According to PET-OMat-S (machine-learned potential), chalcopyrite CGSe in I-42d has a unit cell volume of 361.9 Å³ and a number of atoms in the cell of 16. According to r²SCAN, NbNaS3 in R-3 has a unit cell volume (hexagonal axes) of 683.7 Å³ and a number of atoms in the cell of 30. At the HISS level, NiCr4Ta5 in P4/mmm shows a volume of the conventional unit cell (10 atoms) of 144.7 Å³. At the r2SCAN+rVV10 level, SnTiSc2O6 in P-31c shows a unit cell volume of 647.6 Å³, a number of atoms in the cell of 40 and a volume per atom of 16.19 Å³. According to r²SCAN, VCu3S3Se in R3m has a unit-cell volume (hexagonal axes, 24 atoms) of 479.4 Å³. At the r²SCAN level, CdMg2Be3Se6 in C2 shows a cell volume of 523.0 Å³, a number of formula units Z of 2 and a volume per atom of 21.79 Å³. At the GFN1-xTB (tight binding) level, Ga7P2As3Sb2 in R3m shows a cell volume (hexagonal axes, 42 atoms) of 1046 Å³ and a volume per atom of 24.90 Å³. According to PET-MAD-S 1.6+D3(BJ) (machine-learned potential), β-H2CdO2 has a volume of the conventional unit cell of 48.85 Å³, a number of atoms in the cell of 5 and a volume per atom of 9.771 Å³. At the r2SCAN+rVV10 level, Sr2Ca2Bi2Se in I4/mmm shows a cell volume V of 497.3 Å³ and a number of atoms in the cell of 14. At the rev-vdW-DF2 level, GaB5N5As in P3m1 shows a cell volume V (Z = 1) of 114.4 Å³. According to MACE-MPA-0 (machine-learned potential), WU2 in I4/mmm has a volume of the unit cell (6 atoms) of 116.3 Å³. According to r2SCAN+U, Ni2LiF5 in I4_1/amd has a unit cell volume of 401.0 Å³, a number of atoms in the cell of 32 and a volume per atom of 12.53 Å³.